{"compound": "tetragonal Na2FrAsS4", "space_group": "I-42m, No. 121", "method": "r²SCAN+rVV10 shifted to the HSE06 gap", "refractive index in the long-wavelength limit": 1.97, "optical dielectric constant": 3.88, "real part of the complex refractive index at 589 nm": 2.04, "birefringence in the long-wavelength limit": 0.021, "Δn at 589 nm": 0.022, "Abbe value": 20}
{"compound": "monoclinic GeSb4S7", "space_group": "P21/m, No. 11", "system": "nitrogen substituting for sulfur, Wyckoff site 2e at 0.26, 0.25, 0.46, growth conditions giving the lowest defect formation energy", "method": "r²SCAN+rVV10 with HSE06 band edges", "defect formation energy of the +1 charge state for E_F at the valence band edge [eV]": 1.94, "defect formation energy of the 0 charge state for E_F at the valence band edge [eV]": 2.58, "defect formation energy of the -1 charge state for E_F at the valence band edge [eV]": 2.98}